{"formula": "tetragonal Ge1 Hg1 Rb2 Se4", "sg": "I-4", "xc": "PBEsol", "cell volume (Z = 2) [Å³]": 505.9}
{"formula": "MgTi4Rh5", "sg": "P4/mmm", "xc": "PET-OMat-S (machine-learned potential)", "cell volume (10 atoms) [Å³]": 150.7, "volume per atom [Å³]": 15.07}